* orthorhombic Cu3Ni5W [No. 25]: DFT (r2SCAN) cell volume 203.0 Å³, number of formula units Z 2
* orthorhombic CGeO2Si [No. 20]: MACE-MPA-0+D3(BJ) (machine-learned potential) cell volume 248.2 Å³, number of atoms in the cell 20